Calculated properties

With r2SCAN meta-GGA, we obtain for CaGa4O7 in Pmn21 a unit cell volume (24 atoms) of 339.8 Å³.
Calculations on ZrAgGa in P6₃/mmc with r2SCAN meta-GGA yield a volume of the unit cell (6 atoms) of 109.7 Å³.
With BEEF-vdW, we obtain for lithium aluminum disulfide (LiAlS₂) in I4̄2d a unit-cell volume of 319.3 Å³ and a number of formula units Z of 4.
Calculations on BaPdSnSi₂ in I4mm with DFT-LDA yield a cell volume V of 213.5 Å³, a number of formula units Z of 2 and a volume per atom of 21.35 Å³.
Calculations on ScNbO4 in C2/c with r²SCAN+D3(BJ) yield a cell volume of 260.2 Å³ and a number of formula units Z of 4.
With SCAN, we obtain for KLaZr₂O₆ in Amm2 a volume of the unit cell (20 atoms) of 283.3 Å³.
Calculations on FePt₂Ge in Fm3̄m with r2SCAN meta-GGA yield a cell volume of 235.8 Å³ and a number of atoms in the cell of 16.
With r²SCAN+U+rVV10, we obtain for Rb₂LiMoCl₆ in R3 a cell volume (hexagonal axes) of 2305 Å³, a number of formula units Z of 9 and a volume per atom of 25.61 Å³.
With MACE-MPA-0 (machine-learned potential), we obtain for double perovskite Ba₂CaIrO₆ (remark: not the ground state) a volume of the unit cell of 604.7 Å³, a number of atoms in the cell of 40 and a volume per atom of 15.12 Å³.
Calculations on PrNbRu₂ in P4/mmm with r2SCAN meta-GGA yield a cell volume of 74.84 Å³, a number of formula units Z of 1 and a volume per atom of 18.71 Å³.
With r2SCAN meta-GGA, we obtain for Y₂TaNbSn₂ in P4̄m2 a unit cell volume of 143.4 Å³, a number of formula units Z of 1 and a volume per atom of 23.89 Å³.
With r²SCAN+U, we obtain for CaAgCoF6 in Pca21 a unit-cell volume of 464.0 Å³ and a number of atoms in the cell of 36.
Calculations on B19 MoRh in Pmma with HSE06 hybrid DFT yield a conventional cell volume (4 atoms) of 56.87 Å³ and a volume per atom of 14.22 Å³.
With SevenNet-l3i5 (machine-learned potential), we obtain for HfWMo₂N₄ in P2/m a cell volume V (Z = 1) of 84.29 Å³.
With HSE06+D3, we obtain for CCl4 in I-42m a volume of the conventional unit cell of 282.3 Å³ and a number of formula units Z of 2.
With HSE06 hybrid DFT, we obtain for RhSn in P6₃/mmc a unit cell volume (Z = 2) of 75.23 Å³.
With PET-OMat-S (machine-learned potential), we obtain for Cd₃Se₂Te in I4/mmm a volume of the unit cell (Z = 2) of 306.4 Å³.
With PET-MAD-S 1.6+D3(BJ) (machine-learned potential), we obtain for BaYSe₂H in P4/mmm a conventional cell volume (5 atoms) of 130.6 Å³.
With r2SCAN meta-GGA, we obtain for CsRbCaClI₃ in Imm2 a unit cell volume (Z = 2) of 633.1 Å³ and a volume per atom of 45.22 Å³.
With PET-OMAD-S (machine-learned potential), we obtain for Y2Sc3InN6 in Cm a unit cell volume (24 atoms) of 299.0 Å³.
With r2SCAN meta-GGA, we obtain for MnCo in Pm3̄m a unit cell volume (2 atoms) of 22.94 Å³ and a volume per atom of 11.47 Å³.
With r2SCAN meta-GGA, we obtain for Mn₃CoSi in P2₁3 (remark: doubtful) a unit-cell volume (20 atoms) of 260.0 Å³ and a volume per atom of 13.00 Å³.
With DFT (PBE), we obtain for SnS2O6 in Pa-3 a unit cell volume (Z = 4) of 534.2 Å³ and a volume per atom of 14.84 Å³.
Calculations on Na2PtBr4 in P4/mmm with rev-vdW-DF2 yield a conventional cell volume of 196.6 Å³ and a number of formula units Z of 1.